Within PBEsol+DMFT, hcp Ni (+2.25% shear strain between [0001] and [1-100]) is found to have an electronic heat capacity coefficient γ of 28.07 mJ/(mol K²). Experiment gives unstrained Ni (Fm-3m) a Sommerfeld coefficient of 7.05 mJ/(mol K²) (heat capacity).
Hf2Fe7 in C2/m, no. 12 (+2.25% shear strain between [100] and [010]) was studied in PBEsol+DMFT, where its electronic heat capacity coefficient γ equals 156.51 mJ/(mol K²).
HfNiPdSn in F-43m, no. 216 was studied in PBEsol+DMFT, where its electronic heat capacity coefficient γ equals 4.696 mJ/(mol K²).
The (100) surface of ZrVSe4 in P21 (11.1 Å film) was studied in PBEsol+DMFT (remark: doubtful: the cells may differ in a second way, such as a distortion that only some of them made, so their differences needn't come from the stated change), where its electronic heat capacity coefficient γ equals 17.592 mJ/(mol K²).
Within PBEsol+DMFT, WRu2Ni in P4/mmm is found to have an electronic heat capacity coefficient γ of 6.596 mJ/(mol K²).
Within PBEsol+DMFT, Co3AgCu4 in Cm, no. 8 is found to have an electronic heat capacity coefficient γ of 138.72 mJ/(mol K²).
ScIrCoGe in F-43m, no. 216 was studied in PBEsol+DMFT, where its electronic heat capacity coefficient γ equals 33.880 mJ/(mol K²).
ReVS3Se in P3m1 was studied in PBEsol+DMFT, where its electronic heat capacity coefficient γ equals 14.286 mJ/(mol K²).
Within PBEsol+DMFT, NiAg4Al5 in P3m1, no. 156 (-3% biaxial strain in the (0001) plane) is found to have an electronic heat capacity coefficient γ of 9.62 mJ/(mol K²).
Within PBEsol+DMFT, ScTiFe4 in F-43m, no. 216 is found to have an electronic heat capacity coefficient γ of 45.966 mJ/(mol K²).
Within PBEsol+DMFT, NiTa2S6 in C2/m, no. 12 is found to have an electronic heat capacity coefficient γ of 3.231 mJ/(mol K²).
Within PBEsol+DMFT, SrRu2Ge2 in I4/mmm, no. 139 is found to have an electronic heat capacity coefficient γ of 5.400 mJ/(mol K²).
Ru4FeIr4 in I4/mmm, no. 139 was studied in PBEsol+DMFT, where its electronic heat capacity coefficient γ equals 36.684 mJ/(mol K²).
Mo3Ge in P63/mmc, no. 194 was studied in PBEsol+DMFT, where its electronic heat capacity coefficient γ equals 5.980 mJ/(mol K²).
LaFeSi3 in I4mm, no. 107 (-4.5% uniaxial strain along [110]) was studied in PBEsol+DMFT, where its electronic heat capacity coefficient γ equals 5.860 mJ/(mol K²).
Within PBEsol+DMFT, CoIrAl2Cu2 in C2/m (remark: doubtful: the cells may differ in a second way, such as a distortion that only some of them made, so their differences needn't come from the stated change) is found to have an electronic heat capacity coefficient γ of 9.858 mJ/(mol K²).
CaNiO3 in I4/mcm was studied in PBEsol+DMFT, where its electronic heat capacity coefficient γ equals 0.310 mJ/(mol K²).
La4Ti2Zn2BiAs3O4 in Fmm2, no. 42 was studied in PBEsol+DMFT, where its electronic heat capacity coefficient γ equals 25.73 mJ/(mol K²).
SrNbO3 in R-3c, no. 167 was studied in PBEsol+DMFT, where its electronic heat capacity coefficient γ equals 4.220 mJ/(mol K²).
Within PBEsol+DMFT, Pd6NiBi in P4/mmm, no. 123 is found to have an electronic heat capacity coefficient γ of 28.208 mJ/(mol K²).
Zr5Ni2Pt in P-4m2 was studied in PBEsol+DMFT, where its electronic heat capacity coefficient γ equals 18.680 mJ/(mol K²).
Within PBEsol+DMFT, WRu2Zn in P4/mmm is found to have an electronic heat capacity coefficient γ of 5.264 mJ/(mol K²).
Within PBEsol+DMFT, Nb2SnReSe8 in Cm, no. 8 (+2.25% uniaxial strain along [010], other dimensions held) is found to have an electronic heat capacity coefficient γ of 13.64 mJ/(mol K²).
Within PBEsol+DMFT, Pd3Cu in Pmmm, no. 47 is found to have an electronic heat capacity coefficient γ of 15.960 mJ/(mol K²).
RuNi in P-3m1, no. 164 was studied in PBEsol+DMFT, where its electronic heat capacity coefficient γ equals 10.096 mJ/(mol K²).
Within PBEsol+DMFT, hexagonal Co3N (-1.5% biaxial strain in the (11-20) plane, other dimensions held) is found to have an electronic heat capacity coefficient γ of 38.708 mJ/(mol K²).
Within PBEsol+DMFT, MoBr4 in C2/m, no. 12 (+1.6% uniaxial strain along [001]) is found to have an electronic heat capacity coefficient γ of 23.785 mJ/(mol K²).
Within PBEsol+DMFT, VNbAs2P2 in Cm, no. 8 is found to have an electronic heat capacity coefficient γ of 1.368 mJ/(mol K²).
Within PBEsol+DMFT, YPd2P2 in P4/mmm, no. 123 is found to have an electronic heat capacity coefficient γ of 5.095 mJ/(mol K²).
The (110) surface of Ti3Au5 in P4/mmm (4.8 Å film) was studied in PBEsol+DMFT, where its electronic heat capacity coefficient γ equals 69.408 mJ/(mol K²).
Rb2AgNiF6 in Fm-3m, no. 225 was studied in PBEsol+DMFT, where its electronic heat capacity coefficient γ equals 43.90 mJ/(mol K²).
Ti4Al in I4/mmm, no. 139 was studied in PBEsol+DMFT, where its electronic heat capacity coefficient γ equals 19.500 mJ/(mol K²).